MVS gives Ga3Al5PAs7 (R3m) (at a pressure of 3 GPa) a m_h* (harmonic average over directions) of 0.353 mₑ.